DFT results

With r2SCAN+rVV10, we obtain for trigonal HgTlCl$_3$ (space group #152) a magnetic moment per formula unit of 0.00 μB.

Calculations on trigonal Pt$_2$RhNi$_3$ (space group #156) with HISS (remark: another spin order may be lower) yield a total spin moment of 5.95 μB per formula unit.

Calculations on MgHf2Ni9 (space group P4/mmm) with DFT (PBEsol) yield a magnetic moment per formula unit of 0.84 μB.

Calculations on tetragonal PtCo$_2$Sb (space group #119) with DFT (r2SCAN) yield a total magnetic moment per formula unit of 3.1 μB.

With PBE0, we obtain for cubic SnMnCo$_2$ (space group #225) (remark: in its own antiferromagnetic order) a magnetic moment of 0.00 μB per formula unit.

With DFT (r2SCAN), we obtain for orthorhombic Ni$_4$Co$_2$N (space group #65) a total spin moment of 0.00 μB/formula unit.

Calculations on orthorhombic ThTaO3(BO3) (space group Cmcm) with DFT (r2SCAN) yield a total magnetization per formula unit of 0.00 μB.

Calculations on rhombohedral ZnCr$_3$C (space group #166) with DFT (r2SCAN) yield a magnetic moment of 0.00 μB/formula unit.